Computed values

With r2SCAN+rVV10, we obtain for Cl₄O₈Tc₃V (space group Pm, #6) a density of 3.20 g/cc, an atomization energy per atom of 4.85 eV atom⁻¹ and a N(EF) of 0.315 per eV per atom.
With r2SCAN, we obtain for CuMnF5 (space group C2/c) a density of 4.01 g/cc, an atomization energy per atom of 4.02 eV atom⁻¹ and a N(EF) of 0.152 per eV per atom.
Calculations on Cs₃Sc₂Br₉ (cesium scandium bromide) (space group R3m, #160) with r2SCAN+rVV10 yield a density of 4.21 g/cc, a decomposition energy (negative if stable) of -39 meV/atom and an atomization energy per atom of 3.80 eV atom⁻¹.
With r2SCAN+U, we obtain for LiCaVO4 (space group Cmcm) a density of 3.02 g/cc and a decomposition energy (negative if stable) of 2 meV/atom.
With r2SCAN, we obtain for tribarium tungstate (Ba₃WO₆) (space group Fm3̄m, #225) a density of 6.62 g/cc, a decomposition energy (negative if stable) of 106 meV/atom and an atomization energy per atom of 5.95 eV atom⁻¹.
With r2SCAN+rVV10, we obtain for La2NCl (space group R-3m) a density of 6.27 g/cc, a decomposition energy (negative if stable) of -49 meV/atom, an atomization energy per atom of 5.57 eV atom⁻¹ and a N(EF) of 0.25 per eV per atom.
Calculations on Ir₃Si (iridium silicide) (space group P4/mmm, #123) with r2SCAN yield a density of 18.37 g/cc, a decomposition energy (negative if stable) of 252 meV/atom, an atomization energy per atom of 6.68 eV atom⁻¹ and a N(EF) of 0.91 per eV per atom. As measured, Ir3Si (I4/mcm) has a density of 18.511 g/cm³ (X-ray).
With r2SCAN, we obtain for Li₄MnH₆ (lithium manganese hydride) (space group Im3̄m, #229) a density of 1.48 g/cc, a decomposition energy (negative if stable) of 43 meV/atom and an atomization energy per atom of 2.46 eV atom⁻¹.